We ran Boltzmann equation in r2SCAN+rVV10, with K's mass set to 85.5 on KInTe2 (I4/mcm) (temperature: 300, mass of: K, mass: 85.5) and found that its orientation-averaged phonon thermal conductivity at 300 K from the Boltzmann transport equation using r²SCAN and a modified mass for one element is 1.36 W/m-K, its phonon thermal conductivity κph in the highest-κ direction at 300 K, from the Boltzmann equation with r2SCAN and a modified mass for one element is 2.26 W/m-K, its lattice thermal conductivity along the least conductive direction at 300 K (BTE, r2SCAN, one element's atomic mass modified) is 0.91 W/m-K, its ratio of κph along the most conductive direction to that along the least conductive at 300 K with one element assigned a different mass (Boltzmann transport, r²SCAN meta-GGA) is 2.47, its mean phonon thermal conductivity of the isotopically pure crystal at 300 K from the Boltzmann transport equation in r2SCAN, with the mass of one element altered is 1.37 W/m-K and its r²SCAN BTE mode-averaged phonon linewidth normalized by frequency at 300 K with mass substitution on one element is 2.10 %.

When Cd2ZnS3 (No. 36) (temperature: 300, mass of: Zn, mass: 24.3) is calculated with Boltzmann equation in r2SCAN, with Zn's mass set to 24.3, the orientation-averaged phonon thermal conductivity at 300 K from the Boltzmann transport equation using r²SCAN and a modified mass for one element is 6.82 W/m-K, the phonon thermal conductivity κph in the highest-κ direction at 300 K, from the Boltzmann equation with r2SCAN and a modified mass for one element is 7.38 W/m-K, the lattice thermal conductivity along the least conductive direction at 300 K (BTE, r2SCAN, one element's atomic mass modified) is 6.27 W/m-K, the ratio of κph along the most conductive direction to that along the least conductive at 300 K with one element assigned a different mass (Boltzmann transport, r²SCAN meta-GGA) is 1.18, the mean phonon thermal conductivity of the isotopically pure crystal at 300 K from the Boltzmann transport equation in r2SCAN, with the mass of one element altered is 6.98 W/m-K and the r²SCAN BTE mode-averaged phonon linewidth normalized by frequency at 300 K with mass substitution on one element is 1.48 %.

We ran Boltzmann equation in r2SCAN+rVV10, with Po's mass set to 127.6 on ScSbPo3 (No. 160) (temperature: 300, mass of: Po, mass: 127.6) and found that its orientation-averaged phonon thermal conductivity at 300 K from the Boltzmann transport equation using r²SCAN and a modified mass for one element is 2.29 W/m-K, its phonon thermal conductivity κph in the highest-κ direction at 300 K, from the Boltzmann equation with r2SCAN and a modified mass for one element is 2.85 W/m-K, its lattice thermal conductivity along the least conductive direction at 300 K (BTE, r2SCAN, one element's atomic mass modified) is 1.15 W/m-K, its ratio of κph along the most conductive direction to that along the least conductive at 300 K with one element assigned a different mass (Boltzmann transport, r²SCAN meta-GGA) is 2.47, its mean phonon thermal conductivity of the isotopically pure crystal at 300 K from the Boltzmann transport equation in r2SCAN, with the mass of one element altered is 2.29 W/m-K and its r²SCAN BTE mode-averaged phonon linewidth normalized by frequency at 300 K with mass substitution on one element is 1.74 %.